First-principles data

MgRhIr2 [Imm2] by PBEsol + spin-orbit coupling => Tc with μ* = 0.10 0.00 K, Tc with μ* = 0.16 0.00 K
BNZr₄ [Imma] by r2SCAN meta-GGA => Tc with μ* = 0.10 0.00 K, Tc with μ* = 0.16 0.00 K
Si₃Y₅ [P6₃/mcm] by r2SCAN meta-GGA => Tc with μ* = 0.10 0.00 K, Tc with μ* = 0.16 0.00 K
As₂Sc₃Te [I4/mmm] by r2SCAN meta-GGA => Tc with μ* = 0.10 0.00 K, Tc with μ* = 0.16 0.00 K
Y2Ga6Al [P-3m1] by r2SCAN meta-GGA => Tc with μ* = 0.10 0.82 K, Tc with μ* = 0.16 0.15 K
Ni₂ScSi₂ [I4/mmm] by r2SCAN meta-GGA => Tc with μ* = 0.10 0.42 K, Tc with μ* = 0.16 0.00 K
B33 HfPt [Cmcm] by r2SCAN meta-GGA => Tc with μ* = 0.10 0.00 K, Tc with μ* = 0.16 0.00 K